When Y2HfGa5 (space group I4mm) is calculated with PBEsol, the unit cell volume is 308.6 Å³ and the number of atoms in the cell is 16.